K$_2$PbSnGeSe$_4$ (Cm) was studied in HSE06, where its E$_{onset}$ (α = 10 μm⁻¹) equals 1.799 eV, its reflectance at 589 nm equals 30.94 %, its n at 589 nm equals 3.269, its k (589 nm) equals 0.842, its n at 193 nm equals 1.133 and its k (193 nm) equals 1.820.

HfZr$_3$S$_6$Se$_2$ (P3m1) was studied in r2SCAN0, where its E$_{onset}$ (α = 10 μm⁻¹) equals 3.013 eV, its reflectance at 589 nm equals 24.11 %, its n at 589 nm equals 2.930, its k (589 nm) equals 0.000, its n at 193 nm equals 2.775 and its k (193 nm) equals 1.305.

YSeH (P-6m2) was studied in SCAN, where its E$_{onset}$ (α = 10 μm⁻¹) equals 3.342 eV, its reflectance at 589 nm equals 26.13 %, its n at 589 nm equals 3.091, its k (589 nm) equals 0.001, its n at 193 nm equals 1.906 and its k (193 nm) equals 2.338.

silver tetracyanoborate (AgBC$_4$N$_4$) (P-43m) ((001) in-plane biaxial strain of -1.6%) was studied in GAM, where its E$_{onset}$ (α = 10 μm⁻¹) equals 4.708 eV, its reflectance at 589 nm equals 6.297 %, its n at 589 nm equals 1.670, its k (589 nm) equals 0.000, its n at 193 nm equals 2.009 and its k (193 nm) equals 0.015.